{"compound": "tetragonal Nb₅Si₃(100)/tetragonal Cu₂ZnGeS₄(001) interface", "method": "r2SCAN+rVV10", "shortest distance across [Å]": 2.31, "interface dipole [eV]": -0.71}
{"compound": "cubic Cu(100)/monoclinic BiVO₄(010) interface", "method": "r2SCAN+rVV10", "shortest distance across [Å]": 1.98, "interface dipole [eV]": -0.518}
{"compound": "cubic VH₂(111)/rhombohedral YOF(0001) interface", "method": "r2SCAN+rVV10", "shortest distance across [Å]": 2.43, "interface dipole [eV]": 0.19}
{"compound": "R32 Ni3S2(01-12) on Pca21 HfO2(110)", "method": "r2SCAN+rVV10", "shortest distance across [Å]": 1.89, "interface dipole [eV]": 1.68}
{"compound": "cubic HoRh(110)/tetragonal ZnF₂(110) interface", "method": "r2SCAN+rVV10", "shortest distance across [Å]": 2.31, "interface dipole [eV]": -1.35}
{"compound": "rhombohedral Ti₂O₃(0001)/InSe(0001) [P6₃/mmc] interface", "method": "r2SCAN+rVV10", "shortest distance across [Å]": 2.56, "interface dipole [eV]": 0.21}
{"compound": "hexagonal CoSn(101̄0)/tetragonal AgGaSe₂(110) interface", "method": "r2SCAN+rVV10", "shortest distance across [Å]": 2.30, "interface dipole [eV]": -0.589}
{"compound": "Pm-3m RuAl(100) on Fm-3m NaCl(100)", "method": "r2SCAN+rVV10", "shortest distance across [Å]": 2.53, "interface dipole [eV]": 1.77}
{"compound": "orthorhombic FeAl₃Si₂(001)/rhombohedral NiCl₂(0001) interface", "method": "r2SCAN+rVV10", "shortest distance across [Å]": 3.06, "interface dipole [eV]": -0.89}
{"compound": "hexagonal YSi₂(101̄0)/cubic RuS₂(100) interface", "method": "r2SCAN+rVV10", "shortest distance across [Å]": 2.17, "interface dipole [eV]": 0.185}
{"compound": "orthorhombic ZrPtGe(001)/cubic CdO(100) interface", "method": "r2SCAN+rVV10", "shortest distance across [Å]": 2.01, "interface dipole [eV]": 0.40}
{"compound": "P-3m1 PtSe2(0001) on P63/mmc InGaO3(0001)", "method": "r2SCAN+rVV10", "shortest distance across [Å]": 3.03, "interface dipole [eV]": -0.31}
{"compound": "Fm-3m PtSn2(110) on Pnma NdRhO3(100)", "method": "r2SCAN+rVV10", "shortest distance across [Å]": 2.05, "interface dipole [eV]": -0.17}
{"compound": "cubic Co(111)/trigonal SnSe₂(0001) interface", "method": "r2SCAN+rVV10", "shortest distance across [Å]": 2.22, "interface dipole [eV]": -0.20}
{"compound": "R-3m PtCoO2(0001) on Pbam Bi2Al4O9(010)", "method": "r2SCAN+rVV10", "shortest distance across [Å]": 2.01, "interface dipole [eV]": 1.34}
{"compound": "Pm-3m TbMg(110) on R-3m Bi2Te3(0001)", "method": "r2SCAN+rVV10", "shortest distance across [Å]": 2.70}
{"compound": "tetragonal NbP(001)/cubic ThSe(100) interface", "method": "r2SCAN+rVV10", "shortest distance across [Å]": 2.57}
{"compound": "cubic PrB₆(111)/trigonal AlPO₄(0001) interface", "method": "r2SCAN+rVV10", "shortest distance across [Å]": 1.56, "interface dipole [eV]": 0.0233}
{"compound": "monoclinic TaS₃(101̄)/tetragonal SnO₂(100) interface", "method": "r2SCAN+rVV10", "shortest distance across [Å]": 2.59, "interface dipole [eV]": -1.24}
{"compound": "tetragonal MnAl(001)/orthorhombic PtGeSe(010) interface", "method": "r2SCAN+rVV10", "shortest distance across [Å]": 2.39}
{"compound": "cubic Na(110)/orthorhombic Si₂N₂O(110) interface", "method": "r2SCAN+rVV10", "shortest distance across [Å]": 2.25, "interface dipole [eV]": -2.02}
{"compound": "cubic NdHg(100)/cubic KF(100) interface", "method": "r2SCAN+rVV10", "shortest distance across [Å]": 2.58, "interface dipole [eV]": 3.50}
{"compound": "tetragonal TaAs(103)/cubic SiGe(110) interface", "method": "r2SCAN+rVV10", "shortest distance across [Å]": 2.38, "interface dipole [eV]": -0.13}
{"compound": "P63/mmc Co(0001) on P-3m1 MgO2H2(0001)", "method": "r2SCAN+rVV10", "shortest distance across [Å]": 2.40, "interface dipole [eV]": 1.12}
{"compound": "P4/mmm TiAl(001) on F-43m GaSb(100)", "method": "r2SCAN+rVV10", "shortest distance across [Å]": 2.67, "interface dipole [eV]": 0.59}
{"compound": "cubic Au(110)/cubic Rb₂O(110) interface, lattice match 3", "method": "r2SCAN+rVV10", "shortest distance across [Å]": 2.00, "interface dipole [eV]": 2.62}
{"compound": "cubic YB₁₂(111)/hexagonal Ti(0001) interface", "method": "r2SCAN+rVV10", "shortest distance across [Å]": 2.16}
{"compound": "Fm-3m Al(100) on I-42d MgSiAs2(110), fit 3", "method": "r2SCAN+rVV10", "shortest distance across [Å]": 2.48, "interface dipole [eV]": 0.204}
{"compound": "orthorhombic ZrSi(010)/tetragonal Cu₂ZnSnSe₄(100) interface", "method": "r2SCAN+rVV10", "shortest distance across [Å]": 2.29, "interface dipole [eV]": -0.09}
{"compound": "Fm-3m Ag(110) on P61 In2Se3(10-10)", "method": "r2SCAN+rVV10", "shortest distance across [Å]": 2.59, "interface dipole [eV]": -0.926}
{"compound": "cubic YSb(100)/tetragonal HfSiO₄(110) interface", "method": "r2SCAN+rVV10", "shortest distance across [Å]": 2.24, "interface dipole [eV]": -0.258}
{"compound": "cubic Cs(110)/tetragonal NbAs(001) interface, lattice match 3", "method": "r2SCAN+rVV10", "shortest distance across [Å]": 3.42}